MACE-MPA-0 (machine-learned potential) run on AuBiP2O7 (space group C2, monoclinic) finished: unit cell volume = 326.6 Å³, number of formula units Z = 2
r²SCAN run on ilmenite-type LiTaO3 (space group R-3) finished: volume of the conventional unit cell (hexagonal axes) = 335.1 Å³, number of atoms in the cell = 30, volume per atom = 11.17 Å³
r²SCAN run on KNaHCl (space group R3m, rhombohedral) finished: unit cell volume (hexagonal axes) = 271.8 Å³, number of formula units Z = 3
r²SCAN run on LiYMn2Si2 (space group P4mm, tetragonal) finished: volume of the unit cell (6 atoms) = 109.6 Å³
MACE-MPA-0 (machine-learned potential) run on CrNbO4 (space group I-4m2, tetragonal) finished: volume of the unit cell = 150.7 Å³, number of atoms in the cell = 12
HISS run on EuAg5 (space group F-43m, cubic) finished: volume of the conventional unit cell = 511.9 Å³, number of atoms in the cell = 24, volume per atom = 21.33 Å³
MACE-MPA-0 (machine-learned potential) run on Ag3In (space group Pmmn, orthorhombic) finished: unit-cell volume (Z = 2) = 151.6 Å³
GGA-PBEsol run on Pb2ZrTiO6 (space group R3m, rhombohedral) finished: unit cell volume (hexagonal axes, 30 atoms) = 399.6 Å³